Simulation summary

When MgPtCuGa (F-43m, #216) is calculated with r²SCAN, the reflectance (450 nm) is 43 %, the reflectance (550 nm) is 41 %, the reflectance (633 nm) is 78 % and the reflectance (650 nm) is 81 %.
We ran r²SCAN on Sc6CSe5 (C2/m, #12) and found that its reflectance (450 nm) is 23 %, its reflectance (550 nm) is 17 %, its reflectance (633 nm) is 22 % and its reflectance (650 nm) is 24 %.
We ran r²SCAN on SrAg6Al2 (P4/mmm, #123) and found that its reflectance (450 nm) is 72 %, its reflectance (550 nm) is 76 %, its reflectance (633 nm) is 78 % and its reflectance (650 nm) is 78 %.
When TiTa2V2B6 (Cmmm, #65) is calculated with r²SCAN, the reflectance (450 nm) is 47 %, the reflectance (550 nm) is 49 %, the reflectance (633 nm) is 53 % and the reflectance (650 nm) is 54 %.
We ran r²SCAN on TaNb6Ir (Cmmm) and found that its reflectance (450 nm) is 58 %, its reflectance (550 nm) is 66 %, its reflectance (633 nm) is 66 % and its reflectance (650 nm) is 67 %.
When Zn3Al2 (R-3m, #166) is calculated with r²SCAN, the reflectance (450 nm) is 84 %, the reflectance (550 nm) is 78 %, the reflectance (633 nm) is 81 % and the reflectance (650 nm) is 82 %.
When Y6SnAs3S2 (C2/m, #12) is calculated with r²SCAN, the reflectance (450 nm) is 33 %, the reflectance (550 nm) is 29 %, the reflectance (633 nm) is 29 % and the reflectance (650 nm) is 29 %.
When SrCuGaGe2 (I-4m2, #119) is calculated with r²SCAN, the reflectance (450 nm) is 56 %, the reflectance (550 nm) is 56 %, the reflectance (633 nm) is 52 % and the reflectance (650 nm) is 51 %.
We ran r²SCAN on LaRhZnSi2 (I-4m2) and found that its reflectance (450 nm) is 48 %, its reflectance (550 nm) is 47 %, its reflectance (633 nm) is 46 % and its reflectance (650 nm) is 47 %.
When BaCa2Mg3 (P4/mmm, #123) is calculated with r²SCAN, the reflectance (450 nm) is 57 %, the reflectance (550 nm) is 64 %, the reflectance (633 nm) is 59 % and the reflectance (650 nm) is 59 %.
When YAgAl (C2/m, #12) is calculated with r²SCAN, the reflectance (450 nm) is 43 %, the reflectance (550 nm) is 51 %, the reflectance (633 nm) is 55 % and the reflectance (650 nm) is 56 %.
When iridium monoboride (P4/nmm, #129) is calculated with r²SCAN, the reflectance (450 nm) is 57 %, the reflectance (550 nm) is 58 %, the reflectance (633 nm) is 62 % and the reflectance (650 nm) is 62 %.
We ran r²SCAN on YZrAu4Zn2 (P4/mmm, #123) and found that its reflectance (450 nm) is 48 %, its reflectance (550 nm) is 52 %, its reflectance (633 nm) is 53 % and its reflectance (650 nm) is 55 %.
We ran r²SCAN on MnRh4Zn3 (Pmmm, #47) and found that its reflectance (450 nm) is 53 %, its reflectance (550 nm) is 51 %, its reflectance (633 nm) is 53 % and its reflectance (650 nm) is 53 %.
When Au2Sb3 (R-3m) is calculated with r²SCAN, the reflectance (450 nm) is 86 %, the reflectance (550 nm) is 86 %, the reflectance (633 nm) is 83 % and the reflectance (650 nm) is 82 %.
We ran r²SCAN on CaAgIn (Imm2, #44) and found that its reflectance (450 nm) is 63 %, its reflectance (550 nm) is 65 %, its reflectance (633 nm) is 66 % and its reflectance (650 nm) is 65 %.
We ran r2SCAN+rVV10 on RbScAu2Sb2 (P-3m1, #164) and found that its reflectance (450 nm) is 36 %, its reflectance (550 nm) is 49 %, its reflectance (633 nm) is 47 % and its reflectance (650 nm) is 45 %.
We ran r²SCAN on La2Rh4Sn3Bi (P-4m2, #115) and found that its reflectance (450 nm) is 42 %, its reflectance (550 nm) is 46 %, its reflectance (633 nm) is 46 % and its reflectance (650 nm) is 47 %.
We ran r²SCAN on CaIn5Al (P4/mmm, #123) and found that its reflectance (450 nm) is 71 %, its reflectance (550 nm) is 72 %, its reflectance (633 nm) is 79 % and its reflectance (650 nm) is 80 %.
When SrRhGa2 (R-3m, #166) is calculated with r²SCAN, the reflectance (450 nm) is 50 %, the reflectance (550 nm) is 50 %, the reflectance (633 nm) is 57 % and the reflectance (650 nm) is 57 %.
When MgPd2ZnGa (P21/m) is calculated with r²SCAN, the reflectance (450 nm) is 47 %, the reflectance (550 nm) is 56 %, the reflectance (633 nm) is 64 % and the reflectance (650 nm) is 66 %.
We ran r²SCAN on La2CuZn3 (Fmmm, #69) and found that its reflectance (450 nm) is 54 %, its reflectance (550 nm) is 64 %, its reflectance (633 nm) is 66 % and its reflectance (650 nm) is 67 %.
We ran r2SCAN+rVV10 on La4P2TeSe (P2/m, #10) and found that its reflectance (450 nm) is 27 %, its reflectance (550 nm) is 25 %, its reflectance (633 nm) is 17 % and its reflectance (650 nm) is 15 %.
We ran r²SCAN on NiIrCuGa (Pmmm, #47) and found that its reflectance (450 nm) is 55 %, its reflectance (550 nm) is 56 %, its reflectance (633 nm) is 58 % and its reflectance (650 nm) is 59 %.